Computed values

[r2SCAN+SOC] CaBe2P2 in P-3m1 (remark: The undoped crystal's own electrons and holes change the coefficient by 10 μV/K or more up to 10¹⁸ per cm³ at 900 K, and the second set's often at heavier doping and lower temperature too. Those values hang on the gap, and on giving electrons and holes the same relaxation time. r2SCAN usually makes a gap too narrow. HSE06 gives these bands a gap of 1.36 eV): undoped Seebeck coefficient at 600 K in the density-of-states scattering model = 667 μV K⁻¹, undoped Seebeck coefficient at 900 K in the density-of-states scattering model = 418 μV K⁻¹
[PET-MAD-S 1.6 (machine-learned potential)] tetragonal LaBaS2Cl in P4/nmm, tetragonal: ΔHf = -2.5 eV per atom
[r2SCAN] monoclinic Ag2Pd3As2 in C2/m, monoclinic: absorption cross section per unit volume of a small sphere in water from 400 to 700 nm = 20 μm²/μm³, absorption cross section per unit volume of a small sphere in water from 700 to 1350 nm = 5.2 μm²/μm³
[r2SCAN] L12 Ru3Nb: elastic stiffness constant C44 = 178.7 GPa, νH = 0.291, polycrystalline P-wave velocity = 6.451 km s⁻¹, transverse elastic wave velocity in the polycrystal = 3.503 km s⁻¹, Debye temperature from elastic constants = 476.6 K
[PBEsol] tetragonal Mo5ZrGe2 in P-4m2, tetragonal: incompressibility = 226 GPa
[PBEsol] hexagonal Sn2Zn3Au2 in P63/mmc, hexagonal, tin-site indium, 1 of 12 replaced: substitutional energy = -0.2 eV
[r2SCAN+rVV10] tetragonal InY8S4 in I4/m, tetragonal: average interband ε₂ between 800 and 2500 nm = 31
[r2SCAN] trigonal ordered Ba0.5Ca0.5MgGa in P-3m1, trigonal: Ca quadrupolar coupling constant CQ (absolute value) = 0.602 MHz, highest pure quadrupole resonance frequency of calcium = 0.129 MHz, electric field gradient Vzz at Mg = 1.34 ×10²¹ V/m², EFG asymmetry (Mg) = 0.00, Mg quadrupolar coupling constant CQ (absolute value) = 6.43 MHz, highest pure quadrupole resonance frequency of magnesium = 1.93 MHz
[HSE06 without spin-orbit coupling, at 300 K] CdSiAsP in Cc, carriers: holes: hole density-of-states effective mass (HSE06, no SOC) = 0.37 m_0
[r2SCAN] ScPt5Zn4 in P4/mmm, (110) surface, 8.2 Å film: ⟨dNN⟩ = 2.635 Å, film thickness t from the outermost nuclear positions = 6.987 Å, shortest nearest-neighbor distance = 2.578 Å
[r2SCAN] orthorhombic CaReO4Cl·2H2O in Cmcm, orthorhombic: m*h,∥c = 9.4 m_0, mh* along b = 15 m_0, hole effective mass along [100] = 25 m_0
[MS1] cubic WN2 in Fd-3m, cubic, ε_biax = +1.2% in the (001) plane: calculated VBM–CBM gap = 0.7 eV
[r2SCAN] monoclinic ordered PdGa0.5Al0.5 in P21, monoclinic: second-order elastic constant C44 = 61.2 GPa, second-order elastic constant C55 = 60.8 GPa, second-order elastic constant C66 = 60.8 GPa, second-order elastic constant C15 = -0.8 GPa, second-order elastic constant C25 = -2.2 GPa, second-order elastic constant C35 = -1.8 GPa
[HSE06+SOC] Hg3BeTe4 in P-43m, holes: thermopower at 900 K for a doping level of 1e+18 cm⁻³ = 216 μV K⁻¹, thermopower at 900 K for a doping level of 1e+19 cm⁻³ = 426 μV K⁻¹, thermopower at 900 K for a doping level of 1e+20 cm⁻³ = 241 μV K⁻¹, thermopower at 900 K for a doping level of 1e+21 cm⁻³ = 96 μV K⁻¹
[r2SCAN] Rb2Ta15O32 in R-3: volume per atom = 13 Å^3/atom
[r2SCAN] orthorhombic Ru3Sr4O10 in Cmce, orthorhombic: magnetization = 0.32 T, spin polarization at the Fermi level = -100 %
[r2SCAN] Ta3GaC2 in P63/mmc, dilute Cu solute (remark: it replaces Ga; with a chemical potential of -0.29 eV for the replaced atom): heat of solution with respect to the pure elemental solute = 0.72 eV
[r2SCAN] AgHg2BS4 in Pmn21, (120) surface: γ_surf = 0.2 J/m2
[r2SCAN+rVV10] film of NiO(100) [Fm-3m] on Ga2O3(100) [C2/m]: ideal work of separation (W_sep) = 2.29 J/m2, shortest interatomic distance across the interface = 2.00 Å, dipole-induced potential shift at the interface = -0.391 eV
[r2SCAN] tetragonal Bi2TmO4Br in P4/mmm, tetragonal (remark: 4f levels left out): band gap pressure coefficient = -35.2 meV/GPa, calculated V(dE_g/dV) = 2.42 eV, calculated slope of the minimum direct gap vs. ln(V/V0) = 1.57 eV, B = 68.7 GPa
[BLYP] Ba2ZrTiS6 in Fm-3m: frequency of the lowest Γ-point optical mode (negative values denote imaginary frequencies) = -135.7 cm⁻¹
[PBEsol] Ti2Fe2Rh2SiAl in P-4m2, on the lattice of Ti2Fe2Rh2GaAl: transverse elastic wave velocity in the polycrystal = 3.026 km s⁻¹, Debye temperature from elastic constants = 432.7 K
[r2SCAN shifted to the HSE06 gap] tetragonal TcFrF8 in P4/nmm, tetragonal: refractive index n (λ → ∞) = 1.77, electronic contribution to the dielectric constant = 3.13, 589 nm refractive index = 1.83, Δn (long-wavelength limit) = 0.034, birefringence at 589 nm = 0.022, E_onset (direct absorption, α = 1/μm) = 3.03 eV
[r2SCAN+rVV10] dhcp La in P63/mmc: net spin moment = 0.0 μB per atom